Calculated properties

When C$_{4}$H$_{9}$NO$_{2}$Se (space group P$\bar{1}$) (uniaxial strain ε = +0.5% along [010]) is calculated with r2SCAN+D3(BJ), the maximum distance from Se to its first-shell neighbors is 1.467 Å and the mean ε$_{trans}$ is -0.124 %.